| Compound | Symmetry | System | Theory | Remark | Result |
|---|---|---|---|---|---|
| GdBi2O4Br | P4/mmm | at 600 K | r²SCAN | - | lattice contribution to the thermal conductivity 3.1 W/mK; κ_lat without phonon-isotope scattering 3.1 W/mK; κ_lat (grain size 100 nm) 2.6 W/mK; lattice thermal diffusivity 1.4 mm²/s; isochoric heat capacity Cv 2.25 MJ/(m³ K); heat-capacity-weighted anharmonic linewidth-to-frequency ratio in percent 6.6 |
| Mg3O6W | R-3, no. 148 | at T = 300 K | r²SCAN | - | lattice contribution to the thermal conductivity 3.6 W/mK; κ_lat without phonon-isotope scattering 3.7 W/mK; κ_lat (grain size 100 nm) 2.8 W/mK; lattice thermal diffusivity 1.3 mm²/s; isochoric heat capacity Cv 2.83 MJ/(m³ K); heat-capacity-weighted anharmonic linewidth-to-frequency ratio in percent 3.8 |
| Be2MgS3 | Cc, no. 9 | at T = 600 K | r²SCAN | - | lattice contribution to the thermal conductivity 9.6 W/mK; κ_lat without phonon-isotope scattering 9.7 W/mK; κ_lat (grain size 100 nm) 6.2 W/mK; lattice thermal diffusivity 4.2 mm²/s; isochoric heat capacity Cv 2.30 MJ/(m³ K); heat-capacity-weighted anharmonic linewidth-to-frequency ratio in percent 1.7 |
| SrCeO3 | Pnma | at 300 K | r²SCAN | - | lattice contribution to the thermal conductivity 2.3 W/mK; κ_lat without phonon-isotope scattering 2.3 W/mK; κ_lat (grain size 100 nm) 1.8 W/mK; lattice thermal diffusivity 1.0 mm²/s; isochoric heat capacity Cv 2.26 MJ/(m³ K); heat-capacity-weighted anharmonic linewidth-to-frequency ratio in percent 4.9 |
| Mn2VSe6 | C2/m | at 600 K | r2SCAN+rVV10 | metallic, and in good metals electrons carry most of the heat; the lattice part leaves out scattering by electrons, so may be too high | lattice contribution to the thermal conductivity 2.5 W/mK; κ_lat without phonon-isotope scattering 2.5 W/mK; κ_lat (grain size 100 nm) 2.0 W/mK; lattice thermal diffusivity 1.3 mm²/s; isochoric heat capacity Cv 1.91 MJ/(m³ K); heat-capacity-weighted anharmonic linewidth-to-frequency ratio in percent 4.5 |
| Tm2Cu(SO4)2(TeO3)2 | P-1 | at 300 K | r²SCAN | - | lattice contribution to the thermal conductivity 2.1 W/mK; κ_lat without phonon-isotope scattering 2.1 W/mK; κ_lat (grain size 100 nm) 1.7 W/mK; lattice thermal diffusivity 0.92 mm²/s; isochoric heat capacity Cv 2.26 MJ/(m³ K); heat-capacity-weighted anharmonic linewidth-to-frequency ratio in percent 2.6 |
| AsCrO6Sr | P312, no. 149 | at T = 600 K | r2SCAN+U | - | lattice contribution to the thermal conductivity parallel to a 3.0 W/mK; lattice thermal conductivity along the b axis 3.0 W/mK; κ_lat (c axis) 1.8 W/mK |
| CaRbSb | P4/nmm, no. 129 | at T = 300 K | r2SCAN+rVV10 | - | lattice contribution to the thermal conductivity 1.7 W/mK; κ_lat without phonon-isotope scattering 1.7 W/mK; κ_lat (grain size 100 nm) 1.3 W/mK; lattice thermal diffusivity 1.7 mm²/s; isochoric heat capacity Cv 1.00 MJ/(m³ K); heat-capacity-weighted anharmonic linewidth-to-frequency ratio in percent 2.6 |